DFT results

compound, space group, method, result
zinc-blende BePo, F-43m, DFT-PBEsol, cell volume 197.0 Å³; number of formula units Z 4
Ag2 Cd1 Ge1 S4, "Pmn21, No. 31", DFT-r2SCAN, unit-cell volume (Z = 2) 367.8 Å³